Simulation summary

[r2SCAN+rVV10 shifted to the HSE06 gap] ordered TlI₀.₈Br₀.₂ (space group Immm): refractive index n (λ → ∞) = 2.36, high-frequency dielectric constant ε∞ = 5.59, index of refraction at 589 nm = 2.55, optical anisotropy Δn in the long-wavelength limit = 0.004, Δn(589 nm) = 0.006, direct absorption onset at α = 1 μm⁻¹ = 2.66 eV
[r2SCAN shifted to the HSE06 gap] RbHoP4O12 (space group P21/c): refractive index n (λ → ∞) = 1.61, high-frequency dielectric constant ε∞ = 2.60, index of refraction at 589 nm = 1.62, optical anisotropy Δn in the long-wavelength limit = 0.009, Δn(589 nm) = 0.009, Abbe number = 81
[r2SCAN shifted to the HSE06 gap] KLiBeS₂ (space group I-4m2): refractive index n (λ → ∞) = 2.01, high-frequency dielectric constant ε∞ = 4.03, index of refraction at 589 nm = 2.06, optical anisotropy Δn in the long-wavelength limit = 0.036, Δn(589 nm) = 0.041, Abbe number = 27
[r2SCAN shifted to the HSE06 gap] MnV4Se8 (space group F-43m): refractive index n (λ → ∞) = 3.63, high-frequency dielectric constant ε∞ = 13.1, index of refraction at 589 nm = 3.48, direct absorption onset at α = 1 μm⁻¹ = 1.12 eV, computed optical absorption onset relative to Eg = 0.08 eV, direct absorption onset at α = 10 μm⁻¹ = 1.37 eV